First-principles data

[r2SCAN+rVV10] I41/amd Sn(110) on Cmcm Zr3AlN(010), fit 4: work per unit area to separate the interface into two free surfaces = 3.07 J m-2, closest atomic contact across the interface = 2.90 angstrom, Φ(Sn) − Φ(Zr3AlN) = 0.517 eV